* Ca3CuPd [P21/m]: r²SCAN cell volume (Z = 2) 259.5 Å³
* LuNaTe2 [P-6m2]: r²SCAN unit cell volume (16 atoms) 488.9 Å³
* calcium manganite [R-3c]: r²SCAN+U unit-cell volume (hexagonal axes, Z = 6) 309.3 Å³, volume per atom 10.31 Å³
* PbTi2 [P63/mmc]: vdW-DF3-opt2 conventional cell volume (6 atoms) 113.0 Å³, volume per atom 18.84 Å³
* zinc-blende gallium antimonide: GGA-PBE volume of the conventional unit cell 239.5 Å³, number of atoms in the cell 8, volume per atom 29.94 Å³
* Bi6O12Pb [R-3]: r²SCAN unit-cell volume (hexagonal axes) 881.2 Å³, number of atoms in the cell 57, volume per atom 15.46 Å³
* TaTiW [Imma]: r²SCAN unit cell volume 203.8 Å³, number of atoms in the cell 12
* Sc2AlB2 [Cmmm]: r²SCAN volume of the unit cell 134.8 Å³, number of atoms in the cell 10